| formula | space group | functional | BTE-calculated a-axis lattice thermal conductivity κ_L at room temperature at the HSE06 level [W/m·K] | HSE06 phonon thermal conductivity in the b direction at room temperature from Boltzmann transport theory [W/m·K] | BTE-predicted c-direction phonon thermal conductivity κ_ph at room temperature in HSE06 [W/m·K] | phonon mean free path at 50% cumulative lattice thermal conductivity at room temperature (BTE, HSE06) [nm] | Tr(κ_L)/3 of the isotope-pure crystal at room temperature from the phonon Boltzmann equation with HSE06 [W/m·K] | 4-phonon scattering normalised by total scattering for heat-transporting modes at room temperature (phonon Boltzmann equation, HSE06 hybrid DFT) [%] |
|---|---|---|---|---|---|---|---|---|
| cubic MgCd3S4 | P-43m | hybrid DFT (HSE06) | 10.13 | 10.13 | 10.13 | 170.3 | 10.46 | 20.2 |
| rhombohedral In3AlO6 | R-3 | hybrid DFT (HSE06) | 12.81 | 12.81 | 10.58 | 125.9 | 12.07 | 2.7 |
| Y3CuO6 | P-1 | hybrid DFT (HSE06) | 6.19 | 7.18 | 5.10 | 29.4 | 6.18 | 12.0 |
| orthorhombic ZnSnN2 | Pna21 | hybrid DFT (HSE06) | 45.68 | 44.07 | 47.72 | 259.1 | 52.75 | 5.0 |
| tetragonal Ag2GaAlTe4 | I-4 | hybrid DFT (HSE06) | 2.03 | 2.03 | 1.95 | 98.5 | 2.01 | 21.6 |
| LaAgO2 | R-3m | hybrid DFT (HSE06) | 11.25 | 11.25 | 18.56 | 119.0 | 13.84 | 12.3 |